Simulation summary

YGeAsO6 in P312 / HSE06 hybrid DFT / total spin moment per formula unit 0.00 μB
Li3CuO2 in Ibam / r2SCAN meta-GGA / total spin moment per formula unit 0.00 μB
Ni6Au3Zn2Cu in C2/m / DFT-LDA / total magnetic moment 0.00 μB per formula unit
Li3LaBi2 in P-3m1 / r²SCAN+rVV10 / magnetic moment 0.00 μB/formula unit
TbInZrS5 in P4/nmm / r²SCAN+rVV10 (remark: 4f moments left out) / net magnetic moment 0.00 μB/formula unit
Zr2ReAg in P4/mmm / r2SCAN meta-GGA / total spin moment 0.00 μB per formula unit
MgAl2GeO6 in P-1 / r2SCAN meta-GGA / total spin moment 0.00 μB/formula unit
spinel cadmium thioaluminate in Fd-3m / r²SCAN+rVV10 / magnetic moment per formula unit 0.00 μB